First-principles data

We ran r2SCAN meta-GGA on Zr₆ZnAs₂ [P6̄2m] and found that its bare intraband plasma frequency ħω_p is 2.74 eV, its lowest unscreened intraband plasma energy over electric-field directions is 1.91 eV, its lowest plasmon frequency is 17.55 eV, its opaque-surface solar absorptance α_sol is 46 %, its T_vis of a 10 nm film is 24 % and its width of the hyperbolic region is 0.00 eV.
When the 189Os Mössbauer spectrum of LaOs2B2 [Fddd] is calculated with r2SCAN meta-GGA, the Os Mössbauer isomer shift with respect to the ¹⁸⁹Ir source is -0.88 mm/s.
We ran HSE06 hybrid DFT on Pb2Sn2HgS5 [Cm] and found that its cell volume per atom is 26 Å³ per atom.
When MnFe₆Ga₆ [Immm] is calculated with r2SCAN meta-GGA, the ħω_p is 3.51 eV, the rms band velocity at the Fermi level is 4.48 ×10⁵ m/s, the ρλ is 21.3 ×10⁻¹⁶ Ω m², the minimum plasma energy ħω_p is 2.86 eV, the largest intraband plasma frequency is 4.40 eV and the best-axis ρλ is 16.9 ×10⁻¹⁶ Ω m².
When the (010) facet of CrPtNi₃ [C2/m] (7.2 Å thick film) is calculated with r2SCAN meta-GGA, the theoretical energy band gap is 0.0 eV.
When schuetteite (trimercury dioxide sulfate) [P3₁21] is calculated with r²SCAN+rVV10, the ΔEf is -0.9 eV/atom. Measurements on Hg3O2(SO4) (P3121) find a formation enthalpy of -932.4 kJ/mol, or -0.9664 eV/atom (schuetteite, 298.15 K).
We ran HSE06 hybrid DFT on N on O's site in La2Ti2SiO9 [C2/m] (site 4i at 0.47 0 0.81) and found that its (3+/2+) thermodynamic transition level above the valence band edge is 1.51 eV and its (3+/2+) thermodynamic transition level below the conduction band edge is 2.74 eV.
When pyrite-type zinc dioxide is calculated with r2SCAN meta-GGA, the centre wavenumber of the strongest Raman band is 882 1/cm, the strongest Raman peak area as % of total spectral area is 56, the Raman scattering efficiency S of the strongest mode is 470 ×10⁻⁹ per cm per sr, the Raman efficiency (total) is 840 ×10⁻⁹ per cm per sr and the mean ε∞ is 3.79.
When Ti₄Mo [R3̄m] is calculated with PET-OMat-S (machine-learned potential), the cell volume per atom is 17 Å³ per atom.
When TlBa2PuF8 [I-4m2] is calculated with r2SCAN meta-GGA, the energy above hull (E_hull) is 22 meV atom⁻¹, the cohesive energy per atom is 5.15 eV/atom and the volumetric mass density is 6.45 g cm⁻³.
When the (20-1) surface of Sc5Se8 [C2/m] (ending in half a plane of Sc over 3 Se) is calculated with r²SCAN+rVV10, the electron work function is 4.9 eV.
We ran a dielectric-dependent hybrid with spin–orbit coupling on the junction between CaSnO₃ and PbTiO₃, coherently strained to (001)-oriented SrTiO₃ (remark: this method failed a lab check: barrier for electrons) and found that its conduction-band offset (PbTiO₃ minus CaSnO₃) is -0.916 eV.
We ran r2SCAN meta-GGA on HfRh5As [P4/mmm] and found that its imaginary part of the interband dielectric function at 0.5 eV is 58, its imaginary part of the interband dielectric function at 0.75 eV is 44, its imaginary part of the interband dielectric function at 1 eV is 39, its imaginary part of the interband dielectric function at 1.25 eV is 31, its imaginary part of the interband dielectric function at 1.5 eV is 21 and its imaginary part of the interband dielectric function at 2 eV is 22.
When Sr₂Pd₄GaGe₃ [P4̄m2] is calculated with r2SCAN meta-GGA, the average partial charge on strontium by Bader partitioning is 1.41 e, the average partial charge on palladium by Bader partitioning is -0.73 e, the average partial charge on gallium by Bader partitioning is 0.26 e and the average partial charge on germanium by Bader partitioning is -0.05 e.
We ran r²SCAN+rVV10 on amorphous 56.6Nb₂O₅-32.1La₂O₃-11.3TiO₂ (mol%) (remark: a learned potential made the glass) and found that its gravimetric density is 5.208 g cm⁻³, its elastic modulus is 74.006 GPa, its average cation coordination number is 6.391, its average bond length is 2.195 Å and its formation energy relative to the pure elements is -3.224 eV/atom.
We ran r²SCAN with spin–orbit coupling on C₄H₇NO₂S [P2₁2₁2₁] and found that its valence-band spin splitting Δv is 0.00 meV and its conduction-electron spin splitting is 0.00 meV.
When a film of CuCl(110) on Y₂O₃(110) is calculated with r²SCAN+rVV10, the work of separation W_sep is 1.14 J/m², the shortest distance across the interface is 1.86 Å and the interface dipole is 2.39 eV.
We ran r²SCAN+rVV10 on Ba₃Bi₂Sb₄ [C2/m] and found that its Ba 5d partial density of states at the Fermi level per eV per Ba atom is 0.14, its Bi 6s partial density of states at the Fermi level per eV per Bi atom is 0.011, its Bi 6p partial density of states at the Fermi level per eV per Bi atom is 0.20, its Sb 5s partial density of states at the Fermi level per eV per Sb atom is 0.018 and its Sb 5p partial density of states at the Fermi level per eV per Sb atom is 0.16.
When Cd3Hg2Zn3S8 [P3m1] (-3% biaxial strain in the (0001) plane) is calculated with r2SCAN meta-GGA, the lowest ω_opt(Γ) (< 0 if imaginary) is 14.86 1/cm.
When La₂AgAuZn₄ [Amm2] is calculated with r2SCAN meta-GGA, the maximum ρλ over the transport axes is 19.0 ×10⁻¹⁶ Ω m².
When Cs₄PdP₂S₈ [P1̄] is calculated with r²SCAN+rVV10, the cell volume per atom is 30 Å³ per atom.
When C₂₀H₁₀Br₂O₅ [Cc] is calculated with r²SCAN+rVV10, the Br 4p orbital occupancy per atom is 5.0 and the occupied Br 4p band center relative to the valence band maximum is -3.02 eV.
We ran r²SCAN+rVV10 on TiO₂(001) (anatase type) covered by Pd(111) and found that its interfacial distance is 1.97 Å.
When Y₂Ru₂In [Immm] is calculated with r2SCAN meta-GGA, the maximum ρλ over the transport axes is 19.9 ×10⁻¹⁶ Ω m².